FrCsKLaI6 in F-43m by PET-MAD-S 1.6+D3(BJ) (machine-learned potential) => cell volume (Z = 4) 2127 Å³
CaO8Se2Tl2 in R-3m by SevenNet-0 (machine-learned potential) => cell volume (hexagonal axes) 696.2 Å³, number of atoms in the cell 39
GeN4Si2 in P21/m by MACE-MPA-0+D3(BJ) (machine-learned potential) => cell volume (Z = 2) 154.9 Å³, volume per atom 11.06 Å³
AlO4V in P2/c by r²SCAN => cell volume 109.2 Å³, number of formula units Z 2, volume per atom 9.100 Å³
K3S4Sb in I-43m by r²SCAN => cell volume 465.0 Å³, number of formula units Z 2
9R-ZnS in R3m by PET-OMAD-S (machine-learned potential) => cell volume (hexagonal axes, Z = 9) 346.1 Å³, volume per atom 19.23 Å³
Ga2MgTi in P4/mmm by GGA-PBEsol => cell volume 63.76 Å³, number of formula units Z 1
Cu6NiPt3Sc6 in P-6 by r²SCAN => cell volume 268.2 Å³, number of atoms in the cell 16
Al2MgN4Si in Pmn21 by r²SCAN => cell volume 168.0 Å³, number of atoms in the cell 16
AgAl2CuTe4 in I-4 by r²SCAN => cell volume 463.7 Å³, number of atoms in the cell 16, volume per atom 28.98 Å³
K2Ca2Si2O7 in P63/mcm by r²SCAN => cell volume 1179 Å³, number of atoms in the cell 78
In4PdZn in P4/mmm by r²SCAN => cell volume 134.1 Å³, number of atoms in the cell 6